Computed values

intermetallic Sr2In7Sn [P-4m2, no. 115]; r2SCAN meta-GGA; average partial charge on strontium by Bader partitioning: 1.44 e; average partial charge on indium by Bader partitioning: -0.35 e; average partial charge on tin by Bader partitioning: -0.45 e
silver gold antimonide Ag5Au6Sb [Immm, no. 71]; r2SCAN meta-GGA; ε1 at 633 nm: -16; imaginary part of the dielectric function at 633 nm: 12